DFT results

| compound | space group | system | theory | remark | result |
|---|---|---|---|---|---|
| HgC4N2H4Cl2 | C2/m | electrons | HSE06 with spin–orbit coupling | - | Seebeck coefficient (1e+18 cm⁻³ doping, 600 K) -652 uV/K; Seebeck coefficient (1e+19 cm⁻³ doping, 600 K) -454 uV/K; Seebeck coefficient (1e+20 cm⁻³ doping, 600 K) -260 uV/K; Seebeck coefficient (1e+21 cm⁻³ doping, 600 K) -92 uV/K |
| Ga4SnSb2Te | I-42m | electrons | HSE06 with spin–orbit coupling | - | Seebeck coefficient (1e+18 cm⁻³ doping, 600 K) -361 uV/K; Seebeck coefficient (1e+19 cm⁻³ doping, 600 K) -240 uV/K; Seebeck coefficient (1e+20 cm⁻³ doping, 600 K) -140 uV/K |
| C5H6BiCl4N | Cc, monoclinic | free carriers (electrons) | HSE06 with spin–orbit coupling | - | Seebeck coefficient (1e+18 cm⁻³ doping, 600 K) -680 uV/K; Seebeck coefficient (1e+19 cm⁻³ doping, 600 K) -482 uV/K; Seebeck coefficient (1e+20 cm⁻³ doping, 600 K) -286 uV/K; Seebeck coefficient (1e+21 cm⁻³ doping, 600 K) -95 uV/K |
| HNaO4S | P21/c, monoclinic | free carriers (electrons) | r2SCAN with spin–orbit coupling | - | Seebeck coefficient (1e+18 cm⁻³ doping, 600 K) -506 uV/K; Seebeck coefficient (1e+19 cm⁻³ doping, 600 K) -310 uV/K; Seebeck coefficient (1e+20 cm⁻³ doping, 600 K) -133 uV/K |
| AgAlSSe | Cc, monoclinic | free holes | r2SCAN with spin–orbit coupling | - | Seebeck coefficient (1e+18 cm⁻³ doping, 600 K) 762 uV/K; Seebeck coefficient (1e+19 cm⁻³ doping, 600 K) 564 uV/K; Seebeck coefficient (1e+20 cm⁻³ doping, 600 K) 367 uV/K; Seebeck coefficient (1e+21 cm⁻³ doping, 600 K) 177 uV/K |
| AgCr2O8Y | I-4, tetragonal | free holes | HSE06 with spin–orbit coupling | The holes are so heavy that they may hop rather than move in bands, which the calculation assumes | Seebeck coefficient (1e+18 cm⁻³ doping, 600 K) 806 uV/K; Seebeck coefficient (1e+19 cm⁻³ doping, 600 K) 608 uV/K; Seebeck coefficient (1e+20 cm⁻³ doping, 600 K) 409 uV/K; Seebeck coefficient (1e+21 cm⁻³ doping, 600 K) 212 uV/K |
| Ba3Sr3As4P2 | P-62m | holes | r2SCAN with spin–orbit coupling | The undoped crystal's own electrons and holes change the coefficient by 10 μV/K or more up to 10¹⁸ per cm³ at 600 K and up to 10¹⁹ at 900 K, and the second set's often at heavier doping and lower temperature too. Those values, of which some even have their sign reversed, hang on the gap, and on giving electrons and holes the same relaxation time. r2SCAN usually makes a gap too narrow. HSE06 gives these bands a gap of 0.87 eV | Seebeck coefficient (1e+18 cm⁻³ doping, 600 K) 426 uV/K; Seebeck coefficient (1e+19 cm⁻³ doping, 600 K) 376 uV/K; Seebeck coefficient (1e+20 cm⁻³ doping, 600 K) 199 uV/K; Seebeck coefficient (1e+21 cm⁻³ doping, 600 K) 74 uV/K |
| Ag3PTe4 | Pmn21, orthorhombic | free holes | r2SCAN with spin–orbit coupling | The undoped crystal's own electrons and holes change the coefficient by 10 μV/K or more up to 10¹⁸ per cm³ at 300 K, up to 10¹⁹ at 600 K and up to 10²⁰ at 900 K, and the second set's often at heavier doping and lower temperature too. Those values hang on the gap, and on giving electrons and holes the same relaxation time. r2SCAN usually makes a gap too narrow. HSE06 gives these bands a gap of 0.52 eV | Seebeck coefficient (1e+18 cm⁻³ doping, 600 K) 9 uV/K; Seebeck coefficient (1e+19 cm⁻³ doping, 600 K) 146 uV/K; Seebeck coefficient (1e+20 cm⁻³ doping, 600 K) 138 uV/K; Seebeck coefficient (1e+21 cm⁻³ doping, 600 K) 81 uV/K |